Simulation summary

At the r2SCAN level, SrNiH3 [Pm-3m, cubic] shows a net magnetic moment of 0.00 μB/formula unit.

At the r²SCAN+rVV10 level, InOF [Pbcm, orthorhombic] shows a total spin moment of 0.00 μB/formula unit.

According to OFR2, NbCu7 [Fm-3m] (remark: doubtful: a missing or small moment may come from starting with too little spin, or none) has a magnetic moment of 0.00 μB per formula unit.

According to r²SCAN+rVV10, Ga3AlSbAs3 [P63mc] has a magnetic moment per formula unit of 0.00 μB.

According to r²SCAN+rVV10, Ba3SbO [Pm-3m, cubic] has a net moment per formula unit of 0.00 μB.

At the MS2 level, Y3MnAl3Si2 [P-62m, hexagonal] (remark: other calculations of this phase find no net moment) shows a total magnetic moment per formula unit of 2.32 μB.

At the r²SCAN+U level, LiCr2SbO6 [R3, rhombohedral] shows a magnetic moment per formula unit of 6.0 μB.

According to r²SCANh, TlFe(CO3)2 [R-3, rhombohedral] has a net magnetic moment per formula unit of 0.00 μB.